First-principles data

Q: What does r2SCAN+U give for Mo2O7Si2 (P21/c, #14)?
A: The volume of the unit cell (22 atoms) is 256.7 Å³.

Q: What does DFT (PBEsol) give for Ba3OP2Zn (P4/mmm, #123)?
A: The volume of the unit cell is 210.9 Å³, the number of atoms in the cell is 7 and the volume per atom is 30.14 Å³.

Q: What does r2SCAN meta-GGA give for Ga3NiY4 (Pmm2, #25)?
A: The volume of the unit cell (8 atoms) is 183.8 Å³.

Task: estimate the DFT (PBEsol) result for Pb3HgTe4 (Pm).
Answer: volume of the unit cell (8 atoms) 310.2 Å³

Task: estimate the rev-vdW-DF2 result for Ga2SeS (P21/m).
Answer: volume of the unit cell 187.9 Å³ and number of atoms in the cell 8

Task: estimate the SG4 result for BaIn2 (P6/mmm, #191).
Answer: volume of the unit cell 95.78 Å³ and number of atoms in the cell 3

Q: What does DFT (PBEsol) give for bismuth tetrathiophosphate (Ibca, #73)?
A: The volume of the unit cell is 2218 Å³ and the number of formula units Z is 16.

Q: What does r2SCAN meta-GGA give for F6K3Zn (P-1, #2)?
A: The volume of the unit cell is 161.8 Å³, the number of atoms in the cell is 10 and the volume per atom is 16.18 Å³.

Q: What does r2SCAN meta-GGA give for H12Y3Zr (Imm2, #44)?
A: The volume of the unit cell (32 atoms) is 286.7 Å³.

Task: estimate the DFT (PBEsol) result for Mg3Zn3GeSe8 (C2/m).
Answer: volume of the unit cell (30 atoms) 610.6 Å³ and volume per atom 20.35 Å³

Q: What does DFT (PBEsol) give for AsSnSr (P4/nmm, #129)?
A: The volume of the unit cell (Z = 2) is 175.1 Å³ and the volume per atom is 29.19 Å³.

Q: What does r2SCAN meta-GGA give for rock-salt BaS (Fm-3m)?
A: The volume of the unit cell is 265.2 Å³ and the number of formula units Z is 4.

Q: What does DFT (PBEsol) give for Li2AgBi (F-43m)?
A: The volume of the unit cell (16 atoms) is 304.4 Å³.

Q: What does DFT (PBEsol) give for BPdTi (P-3m1, #164)?
A: The volume of the unit cell is 71.36 Å³ and the number of formula units Z is 2.

Q: What does r2SCAN meta-GGA give for AlGaO8Ta2 (Cm, #8)?
A: The volume of the unit cell is 291.6 Å³ and the number of formula units Z is 2.

Task: estimate the HSE06 hybrid DFT result for Ba4BrHN2 (R-3m, #166).
Answer: volume of the unit cell (hexagonal axes, 24 atoms) 637.5 Å³